Computed values

r2SCAN run on Pr₃Os [Pnma], recoil-free γ-ray resonance absorption by osmium-189 finished: Os IS (vs. 189Ir source) = -2.15 mm/s